First-principles data

Crystal; Symmetry; Theory; Result
trigonal cesium lutetium bromide (Cs₃Lu₂Br₉); P3̄m1; GGA-PBE; cell volume (Z = 1) 545.9 Å³
Li3VO4·8H2O; P1; r2SCAN+rVV10; cell volume (32 atoms) 273.0 Å³
tetragonal CsNaHI; P4mm; SevenNet-l3i5+D3(BJ) (machine-learned potential); "cell volume 142.2 Å³; number of formula units Z 1"
tetragonal YAg₂In intermetallic; I4/mmm; HSE; "cell volume 169.9 Å³; number of atoms in the cell 8"
rhombohedral CdZnSSe; R3m; GGA-PBEsol; "cell volume (hexagonal axes) 282.8 Å³; number of formula units Z 3"
trigonal Ge₃Si; P3m1; GGA-PBE; "cell volume 184.4 Å³; number of formula units Z 2"
Nb2MoGeSi5; Cm; GGA-PBEsol; "cell volume 257.8 Å³; number of formula units Z 2"
orthorhombic Be₂B₂O₅; Aea2; r²SCAN; "cell volume 259.6 Å³; number of formula units Z 4; volume per atom 7.210 Å³"